DFT results

r2SCAN+rVV10 gives BiInS₂ in R3̄m, #166 a sunlight absorbed by an opaque piece of 48 %, a daylight through a 10 nm film of 13 %, a width of hyperbolic range of 0.00 eV and a mean interband ε2 from 800 to 2500 nm of 13.
r²SCAN gives Zr2Pt2GaBi in I-42d a refractive indices for light polarised (across c) of 4.204 and a refractive indices for light polarised (along c) of 4.215.
HSE06 + spin-orbit coupling gives conduction electrons in BaCaSn in Pnma, #62 a Seebeck coefficient at 600 K (doping 1e+18 per cm³) of -439 μV/K, a Seebeck coefficient at 600 K (doping 1e+19 per cm³) of -269 μV/K, a Seebeck coefficient at 600 K (doping 1e+20 per cm³) of -114 μV/K and a Seebeck coefficient at 600 K (doping 1e+21 per cm³) of -69 μV/K.
r²SCAN gives ScF3 in R-3c a density of 2.66 g/cm³. Measurements on it find a density of 2.62 g/cm³.
r2SCAN+rVV10 predicts that amorphous Si oxynitride with 51% N (remark: a learned potential made the glass) has a harmonic heat capacity (100 K) of 0.198 J/(g K), a harmonic heat capacity (150 K) of 0.349 J/(g K), a harmonic heat capacity (200 K) of 0.486 J/(g K), a harmonic heat capacity (250 K) of 0.605 J/(g K), a harmonic heat capacity (300 K) of 0.706 J/(g K) and a harmonic heat capacity (400 K) of 0.859 J/(g K).
r²SCAN gives Sr₂CuO₃ in Immm, #71 (uniaxial [001] strain of -1%) a lowest optical phonon at the zone centre (negative if imaginary) of 121.8 cm⁻¹.
r²SCAN predicts that ordered Sc₅As₁.₅P₁.₅ in P6̄2m, #189 has a states at the Fermi level per eV per atom of its element (Sc 3d) of 0.94, a states at the Fermi level per eV per atom of its element (As 4s) of 0.005, a states at the Fermi level per eV per atom of its element (As 4p) of 0.062 and a states at the Fermi level per eV per atom of its element (P 3p) of 0.061.
r²SCAN gives Mg₆PdCd₂ in P6̄2m, #189 a mean Bader basin volume (Mg) of 8.1 Å³, a mean Bader basin volume (Pd) of 46.5 Å³ and a mean Bader basin volume (Cd) of 43.8 Å³.